Calculated properties

Ta2O3BrCl3 in Cm, No. 8 / r2SCAN+D4 / volume of the conventional unit cell (18 atoms): 405.2 Å³ / volume per atom: 22.51 Å³
Sn2Ge3Se2S3 in Cm / SevenNet-l3i5 (machine-learned potential) / volume of the conventional unit cell: 509.4 Å³ / number of formula units Z: 2
LuAgZnP2 in P3m1, No. 156 / SevenNet-0+D3(BJ) (machine-learned potential) / volume of the conventional unit cell (5 atoms): 91.64 Å³
PtAgZn6 in P-6m2, No. 187 / HSE12s+SOC / volume of the conventional unit cell: 119.0 Å³ / number of atoms in the cell: 8
Ta3Al2C in P4132 / r2SCAN+SOC / volume of the conventional unit cell: 351.2 Å³ / number of formula units Z: 4
TiPd5Zn in P4/mmm, No. 123 / TPSS / volume of the conventional unit cell (Z = 1): 108.2 Å³
magnesium orthovanadate (Mg3V2O8) in R-3m, No. 166 / r2SCAN+D3(BJ)-ATM / volume of the conventional unit cell (hexagonal axes): 423.1 Å³ / number of formula units Z: 3
HfZr3O8 in I-42m, No. 121 / PBEsol / volume of the conventional unit cell: 264.5 Å³ / number of formula units Z: 2
Er2NiAl6Si4 in R-3m, No. 166 / PBE / volume of the conventional unit cell (hexagonal axes): 731.2 Å³ / number of formula units Z: 3
NaMoO2 in C2/m / r2SCAN / volume of the conventional unit cell (8 atoms): 89.28 Å³ / volume per atom: 11.16 Å³
K2UZrO6 in Fm-3m / r2SCAN / volume of the conventional unit cell (40 atoms): 588.4 Å³ / volume per atom: 14.71 Å³
Cs2IBr3F2 in I4mm, No. 107 / r2SCAN / volume of the conventional unit cell (16 atoms): 561.4 Å³